Simulation summary

1. Y2GaAl (Fm-3m): MS-B86bl energy of formation -0.51 eV per atom
2. Rb₃Cr(OH)₆ (R3̄c), (011̄2) surface plane, terminated by half a plane of Rb, with H beneath: r2SCAN+U surface energy 0.24 J/m²
3. RbNbOI4 (C2): r2SCAN+rVV10 electron mass (at 13° from c) 0.78 m_e, electron mass (at 13° from the normal to the bc plane) 4.3 m_e, electron mass (along b) 5.2 m_e
4. VO2 (Pbca), at 600 K: r2SCAN+U (remark: These force constants put the top of the spectrum at 813 cm⁻¹, where frozen waves give 856, so the fit is doubtful) lattice thermal conductivity within one 100 nm grain (a) 5.1 W/(m K), lattice thermal conductivity within one 100 nm grain (b) 4.6 W/(m K), lattice thermal conductivity within one 100 nm grain (c) 5.5 W/(m K)
5. Hf₆NiSi₂ (P6̄2m): r2SCAN meta-GGA states at the Fermi level per eV per atom of its element (Hf 5d) 0.81, states at the Fermi level per eV per atom of its element (Ni 3d) 0.35, states at the Fermi level per eV per atom of its element (Si 3p) 0.21
6. Sc₃Zr₄Al (Immm): r2SCAN meta-GGA energy of formation -0.09 eV per atom
7. La₂Bi₂Ti₃O₁₂ (Fmm2): r2SCAN meta-GGA energy above hull 0.0 meV/atom, cohesive energy 6.18 eV/atom, density 7.01 g/cm³, formation energy with spin-orbit coupling -2.940 eV/atom
8. Zn₄P₆N₁₂S (I4̄3m), S on the Zn site: r2SCAN with HSE06 band edges unpaired electrons (charge +3) 1, unpaired electrons (charge +2) 0.00, unpaired electrons (charge +1) 1, unpaired electrons (charge 0) 0.00, unpaired electrons (charge -1) 1, unpaired electrons (charge -2) 0.00